Simulation summary

YAgSe2 (space group C2/m)
functional: r2SCAN
ρ: 5.612 g/cc
⟨d_NN⟩: 2.700 angstrom
unit cell dimension a: 15.58 angstrom
b lattice parameter: 4.190 angstrom
c-axis length: 7.218 angstrom
interaxial angle β in the conventional cell: 117.0 degrees
measured: YAgSe2 (orthorhombic, AgErSe2 type, P212121): density 5.79 g/cm³ (X-ray density)

NpO6Y2 (space group Immm, no. 71)
functional: r²SCAN+rVV10
ρ: 7.63 g/cc
energy relative to competing phases: -19 meV atom⁻¹
cohesive energy per atom: 7.02 eV/atom

lithium gallate (space group Pna21, no. 33)
functional: r2SCAN
ρ: 4.21 g/cc
energy relative to competing phases: -87 meV atom⁻¹
cohesive energy per atom: 4.74 eV/atom
measured: density 4.187 g/cm³ (orthorhombic, point group mm2, single crystal)

Cs2MgO4Ti (space group Pca21, no. 29)
functional: r²SCAN+rVV10
ρ: 4.48 g/cc
energy relative to competing phases: 24 meV atom⁻¹
cohesive energy per atom: 5.20 eV/atom

FeLi2O4Rh (space group Imma, no. 74)
functional: r²SCAN+U
ρ: 5.32 g/cc
energy relative to competing phases: 3 meV atom⁻¹

iron(III) fluoride (space group P4332, no. 212)
functional: r²SCAN+U
ρ: 3.13 g/cc
energy relative to competing phases: 90 meV atom⁻¹
measured: FeF3 (R-3c): density 3.52 g/cm³ (293 K)

Al3Ir8Li3Sn5Ta8 (space group Pmm2, no. 25)
functional: r2SCAN
ρ: 13.01 g/cc
energy relative to competing phases: 4 meV atom⁻¹
cohesive energy per atom: 6.32 eV/atom

ordered KInTe0.5S1.5 (space group C2/c, no. 15)
functional: r²SCAN+rVV10
ρ: 3.64 g/cc
energy relative to competing phases: 24 meV atom⁻¹
cohesive energy per atom: 3.43 eV/atom

melt-quenched amorphous Al2O3-SiO2-ZrO2 (molar ratio 49.3:29.9:20.9)
functional: r²SCAN+rVV10
remark: a learned potential made the glass
mass density: 3.381 g/cc
E-modulus: 130.883 GPa
cation coordination number (mean): 4.703
avg. bond length: 1.842 angstrom
ΔE_f: -3.216 eV/atom

In2O7Zn4 (space group P63/mmc, no. 194)
functional: r2SCAN
ρ: 6.11 g/cc
energy relative to competing phases: 79 meV atom⁻¹
cohesive energy per atom: 3.99 eV/atom

AgAlS4Si (space group I-4, no. 82)
functional: r2SCAN
ρ: 3.12 g/cc
energy relative to competing phases: 7 meV atom⁻¹
cohesive energy per atom: 4.12 eV/atom

a-Fe53Co34Zr13
functional: r2SCAN
remark: a learned potential made the glass
mass density: 7.869 g/cc
average coordination number: 12.573
avg. bond length: 2.644 angstrom
ΔE_f: 0.009 eV/atom

O6ReTi2 (space group P42/mnm, no. 136)
functional: r2SCAN
ρ: 6.60 g/cc
energy relative to competing phases: 103 meV atom⁻¹
cohesive energy per atom: 6.44 eV/atom
DOS at the Fermi level: 0.08 per eV per atom

amorphous Zn52In28W20 oxide
functional: r²SCAN+rVV10
remark: a learned potential made the glass
mass density: 6.517 g/cc
E-modulus: 85.8 GPa
cation coordination number (mean): 4.95
avg. bond length: 2.023 angstrom
ΔE_f: -1.85 eV/atom

La2O10Ti3V (space group C222, no. 21)
functional: r²SCAN+U
ρ: 5.53 g/cc

Y2Ge (space group P-62m)
functional: r2SCAN
ρ: 5.36 g/cc
energy relative to competing phases: 38 meV atom⁻¹
cohesive energy per atom: 4.83 eV/atom
DOS at the Fermi level: 0.32 per eV per atom

platinum(II) oxide (space group Pmmm, no. 47)
functional: r2SCAN
ρ: 13.25 g/cc
cohesive energy per atom: 4.63 eV/atom
DOS at the Fermi level: 0.496 per eV per atom
measured: PtO (tetragonal, P42/mmc): density 14.1 g/cm³ (298 K)

BaCu2KSb2 (space group P-3m1, no. 164)
functional: r²SCAN+rVV10
ρ: 5.25 g/cc
energy relative to competing phases: 57 meV atom⁻¹
cohesive energy per atom: 3.38 eV/atom
DOS at the Fermi level: 0.24 per eV per atom

melt-quenched amorphous Si0.65Y0.35O0.97N0.57
functional: a learned potential
mass density: 3.680 g/cc
atomic number density: 77.249 atoms/nm³
mean coordination number (CN) of cations: 4.880

Al4CoNd (space group Pmma, no. 51)
functional: r2SCAN
ρ: 4.91 g/cc
energy relative to competing phases: -2 meV atom⁻¹
DOS at the Fermi level: 0.25 per eV per atom

SnSTe (space group R-3m)
functional: r²SCAN+rVV10
ρ: 5.620 g/cc
⟨d_NN⟩: 2.729 angstrom
unit cell dimension a: 3.885 angstrom
c-axis length: 37.76 angstrom
shortest distance between tin and a neighbouring atom: 2.645 angstrom

monoclinic aluminum niobate (space group C2/m, no. 12)
functional: r2SCAN
ρ: 4.33 g/cc
energy relative to competing phases: -27 meV atom⁻¹
cohesive energy per atom: 6.66 eV/atom

Mn3Al4Ge2 (space group Fdd2)
functional: r2SCAN
ρ: 5.45 g/cc
energy relative to competing phases: 100 meV atom⁻¹
cohesive energy per atom: 3.67 eV/atom
DOS at the Fermi level: 0.40 per eV per atom

O3SrTc (space group Imma, no. 74)
functional: r2SCAN
ρ: 6.27 g/cc
energy relative to competing phases: -61 meV atom⁻¹
cohesive energy per atom: 5.74 eV/atom

triiron nitride (space group C2221, no. 20)
functional: r2SCAN
ρ: 7.20 g/cc
energy relative to competing phases: 76 meV atom⁻¹
cohesive energy per atom: 4.71 eV/atom
DOS at the Fermi level: 0.44 per eV per atom
measured: Fe3N (P6322): density 7.36 g/cm³

O3SrV (space group I4/mcm, no. 140)
functional: r²SCAN+U
ρ: 5.39 g/cc

Hf2ReS5Te (space group Cm, no. 8)
functional: r²SCAN+D3(BJ)
ρ: 7.188 g/cc
⟨d_NN⟩: 2.472 angstrom
unit cell dimension a: 18.62 angstrom
b lattice parameter: 3.476 angstrom
c-axis length: 5.939 angstrom
interaxial angle β in the conventional cell: 92.82 degrees

PtZn4 (space group Im-3m, no. 229)
functional: r2SCAN
ρ: 8.11 g/cc
cohesive energy per atom: 2.60 eV/atom
DOS at the Fermi level: 0.11 per eV per atom

CaNaSb (space group Pnma, no. 62)
functional: r2SCAN
ρ: 3.52 g/cc
energy relative to competing phases: -31 meV atom⁻¹
cohesive energy per atom: 2.87 eV/atom

Ba2AgAu6 (space group Cmcm)
functional: r2SCAN
ρ: 12.61 g/cc
energy relative to competing phases: 94 meV atom⁻¹
cohesive energy per atom: 3.54 eV/atom
DOS at the Fermi level: 0.37 per eV per atom

CaCu5-type Co5La
functional: revTPSS
ρ: 8.62 g/cc
DOS at the Fermi level: 1.59 per eV per atom
measured: density 8.03 g/cm³ (approximate)

Fe4Pt (space group I4/m, no. 87)
functional: r2SCAN
ρ: 11.01 g/cc
energy relative to competing phases: 5 meV atom⁻¹
cohesive energy per atom: 5.04 eV/atom
DOS at the Fermi level: 0.53 per eV per atom